With r²SCAN+D4, we obtain for LaCuOTe (P4/nmm) a volume of the conventional unit cell (8 atoms) of 161.5 Å³.

Calculations on Na2CdSnS4 (I-4) with r²SCAN+rVV10 yield a unit cell volume of 413.9 Å³ and a number of atoms in the cell of 16.